Computed values

[r²SCAN] PtAg [P-6m2]: bulk modulus = 180 GPa
[PET-OMat-S (machine-learned potential)] Hf4TiC5 [R-3m]: bulk modulus = 232 GPa
[r2SCAN+rVV10] AgZn2Al [R-3m]: bulk modulus = 101 GPa
[r²SCAN] Sr-Au-Sn compound SrAu₃Sn₂ [C2/m, No. 12]: bulk modulus = 71 GPa
[EAM (force field)] Ta-Mo-Co compound TaMoCo₄ [P-3m1, No. 164]: bulk modulus = 182 GPa
[r²SCAN] rhodium vanadium silicide Rh₂VSi [Cmcm, No. 63]: bulk modulus = 224 GPa
[r²SCAN] strontium magnesium germanide SrMg₅Ge₂ [Immm, No. 71]: bulk modulus = 46 GPa
[r²SCAN] wurtzite LiCl: bulk modulus = 26 GPa; vs experiment: LiCl (rocksalt, Fm-3m): bulk modulus 29.8 GPa (293 K)
[r²SCAN] Mg6CdZnO8 [P4/mmm]: bulk modulus = 165 GPa
[r²SCAN] Mg-Pt-Cu compound Mg₃PtCu₂ [P-3m1, No. 164]: bulk modulus = 94 GPa
[r2SCAN+rVV10] YScC [C2/m]: bulk modulus = 73 GPa
[r²SCAN] TiTeO₅ [P2₁/c, No. 14]: bulk modulus = 134 GPa
[r2SCAN+rVV10] potassium yttrium cadmium chloride KYCdCl₆ [P-31c, No. 163]: bulk modulus = 19 GPa
[PBEsol] barium iridium palladium oxide Ba₂IrPdO₆ [Fm-3m, No. 225], on the lattice of Ba2IrNiO6 (remark: doubtful: the cells may be in different spin or electronic states, so their differences needn't come from the stated change): bulk modulus = 185 GPa
[r2SCAN+rVV10] C10H6CuN6O8 [P-1]: bulk modulus = 20 GPa
[SevenNet-l3i5 (machine-learned potential)] ordered In₀.₂Ga₀.₄Al₀.₄P [C222₁, No. 20]: bulk modulus = 71 GPa
[r²SCAN] scandium tin sulfide Sc₅Sn₃S [P6₃/mcm, No. 193]: bulk modulus = 83 GPa
[SevenNet-l3i5+D3(BJ) (machine-learned potential)] tantalum niobium phosphide TaNb₂P₃ [Imm2, No. 44]: bulk modulus = 197 GPa
[r²SCAN] La3Co2In3 [C2/m]: bulk modulus = 60 GPa
[vdW-DF-cx, Reuss's bound, as under hydrostatic pressure] brucite Mg(OH)2 [P-3m1]: bulk modulus = 46 GPa; vs experiment: bulk modulus 42 GPa (brucite)
[PBEsol] Ti-Ag-Al compound TiAgAl₃ [P3m1, No. 156]: bulk modulus = 95 GPa
[PBEsol] Ba-Pt-In compound Ba₂PtIn₃ [Cm, No. 8]: bulk modulus = 39 GPa
[r²SCAN] LiCl·H2O [Cmcm]: bulk modulus = 30 GPa
[r²SCAN] TbRhIn [P-62m]: bulk modulus = 107 GPa